Computed values

Task: estimate the r²SCAN+rVV10 result for Pt(111) on La2SiO5(−101) (remark: this method failed a lab check: a work of adhesion's change between two substrates).
Answer: interface separation energy 1.16 J m-2, adhesion energy W_ad (capped at twice the metal's surface energy) 1.16 J m-2 and Young–Dupré contact angle 117 degrees

Task: estimate the r²SCAN+rVV10 result for Nb6CN5 (space group R32).
Answer: V/N 10.9 Å3/atom

Q: What does r²SCAN give for the (0001) surface of Sc2Fe3Al (space group P63/mmc) (ending in half a plane of Al over Sc)?
A: The shift of the outer Al atoms toward the vacuum, relative to the slab midplane is -0.04 Å.

Task: estimate the r²SCAN+rVV10 with HSE06 band edges result for the ZnS(110) [F-43m]/CdSe(110) [F-43m] interface.
Answer: E_v(ZnS) - E_v(CdSe) -0.537 eV and E_c(ZnS) - E_c(CdSe) 1.48 eV

Task: estimate the r²SCAN + spin-orbit coupling result for NbNiAs (space group Pnma) (remark: The undoped crystal's own electrons and holes change the coefficient by 10 μV/K or more up to 10²¹ per cm³ at 300 K, up to 10²¹ at 600 K and up to 10²¹ at 900 K, and the second set's often at heavier doping and lower temperature too. Those values, of which some even have their sign reversed, hang on the overlap, and on giving electrons and holes the same relaxation time. r2SCAN can close a real gap. HSE06 gives these bands no gap).
Answer: S (undoped, τ ∝ 1/DOS, 300 K) -7 μV K⁻¹, S (undoped, τ ∝ 1/DOS, 600 K) -10 μV K⁻¹ and S (undoped, τ ∝ 1/DOS, 900 K) -10 μV K⁻¹

Q: What does r²SCAN give for Zr5Co (space group P4/mmm) (+3% shear strain between [100] and [001])?
A: The lowest zone-centre optic mode frequency (negative when imaginary) is 57.62 1/cm.

Task: estimate the HSE06, with the vacuum from r²SCAN result for Ba2WO2N2 (010) (space group P21/c).
Answer: surface ionisation energy (IE) of the most stable crystal face calculated with HSE06 3.83 eV and surface HSE06 electron affinity -0.29 eV

Q: What does r²SCAN give for ScZr2Zn5 (space group I4/mmm)?
A: The perceptual lightness L* is 77, the CIELAB a* (+ red, − green) is -4, the CIELAB b* is 0.00 and the chroma C* is 4.

Q: What does PET-OMAD-S (machine-learned potential) give for CsSbO2 (space group C2/c)?
A: The Hill-averaged shear modulus G_H is 9.58 GPa, the Young's modulus E in the Hill approximation is 25.05 GPa, the Poisson's ratio from the Hill-averaged bulk and shear moduli is 0.307, the polycrystalline longitudinal sound velocity is 2.611 km/s, the transverse elastic wave velocity in the polycrystal is 1.377 km/s and the Debye temperature Θ_D from the average sound velocity is 159.9 K.

Task: estimate the r²SCAN with HSE06 band edges result for Ge on P's site in Cu2P7 (space group C2/m) (site 8j at 0.12 0.34 0.17).
Answer: number of unpaired electrons in the 0 charge state 1 and number of unpaired electrons in the -1 charge state 0.00

Q: What does r²SCAN give for Y6C2ON2 (space group C2/m)?
A: The 4d-projected electron count per Y site in the occupied bands is 1.7, the DOS-weighted average of E − E_F over occupied Y 4d states is -2.49 eV, the 2p-projected electron count per C site in the occupied bands is 3.4, the DOS-weighted average of E − E_F over occupied C 2p states is -1.57 eV, the 2p-projected electron count per O site in the occupied bands is 4.9 and the DOS-weighted average of E − E_F over occupied O 2p states is -5.20 eV.

Q: What does r²SCAN give for ZrTi2Ni2Pd2As4 (space group Pm)?
A: The formation energy per atom is -0.80 eV atom⁻¹.

Q: What does r²SCAN+rVV10 give for C14H10FN3O (space group P-1)?
A: The computed band gap E_g is 1.84 eV.

Q: What does OFR2 give for La2Fe2Al2C (space group C2/m)?
A: The V/N is 18.5 Å3/atom.

Task: estimate the GGA-PBEsol result for LiRhNiIn (space group F-43m).
Answer: bulk modulus K 131 GPa

Q: What does r²SCAN+U shifted to the HSE06 gap give for NaBiMoReO8 (space group I-4)?
A: The ordinary refractive index at 589 nm is 1.78 and the refractive index along the c axis at 589 nm is 2.36.